Computed values

Formula	Space group	Theory	Result
Cs2KRbTe2	P-4m2, no. 115	DFT (PBEsol)	conventional cell volume (6 atoms) 313.8 Å³
Sr2Au3Si	R-3m, no. 166	optB88-vdW	volume of the conventional unit cell (hexagonal axes, Z = 3) 404.6 Å³; volume per atom 22.48 Å³
HfZrNbN3	P3m1	DFT (PBE)	unit cell volume 69.01 Å³; number of atoms in the cell 6
Co2P	Fm-3m, no. 225	DFT (PBE)	conventional cell volume (12 atoms) 137.4 Å³
SnVO4	I41md, no. 109	r2SCAN+U	cell volume 263.0 Å³; number of atoms in the cell 24
LaAuO	R-3m, no. 166	r2SCAN+D3(BJ)-ATM	cell volume V (hexagonal axes) 378.8 Å³; number of formula units Z 6; volume per atom 21.04 Å³
Rb2U3RuO12	R-3m	DFT (r2SCAN)	cell volume V (hexagonal axes, Z = 3) 962.3 Å³
K2SnTe2S	C2/m, no. 12	r2SCAN+rVV10	volume of the unit cell (24 atoms) 900.5 Å³; volume per atom 37.52 Å³